According to DFT (r2SCAN), Zr4TaRu5 [P4/mmm] has a states at the Fermi level per eV per atom of its element (Zr 4d) of 0.27, a states at the Fermi level per eV per atom of its element (Ta 5d) of 0.61 and a states at the Fermi level per eV per atom of its element (Ru 4d) of 0.47. According to HSE06 + spin-orbit coupling, hole-type charge carriers in HgGeSe [P3m1, #156] has a Seebeck coefficient at 300 K (doping 1e+18 per cm³) of 331 μV/K, a Seebeck coefficient at 300 K (doping 1e+19 per cm³) of 245 μV/K, a Seebeck coefficient at 300 K (doping 1e+20 per cm³) of 88 μV/K and a Seebeck coefficient at 300 K (doping 1e+21 per cm³) of 19 μV/K. According to DFT (LDA), the (010) surface of GaAl2B2N5 [Imm2] (14.3 Å film) has a surface electron affinity of 2.37 eV. At the r2SCAN+U level, CaCoRuO6 [P312] shows an energy above hull of 72 meV/atom and a density of 4.60 g/cm³. At the hybrid DFT (HSE06) level, K2CdO2 [Pbcn, #60] shows a theoretical least direct gap of 2.78 eV and a theoretical band gap with spin-orbit coupling of 2.73 eV. According to TM, MnWS2Se2 [P-3m1] has a density of states within about 0.2 eV of the Fermi level of 0.299 states/eV per atom, a spin polarisation near the Fermi level of -50.40 % and a largest spin moment on one atom of 2.821 μB. According to r2SCAN+rVV10, Rb2MgZr2Te6 [C2/m, #12] has an energy above hull of 16 meV/atom, a cohesive energy of 3.90 eV/atom, a density of 4.82 g/cm³ and a formation energy with spin-orbit coupling of -1.126 eV/atom. According to DFT (r2SCAN), VRuTaO6 [P42nm] (remark: doubtful) has an energy of formation of -2.34 eV/atom.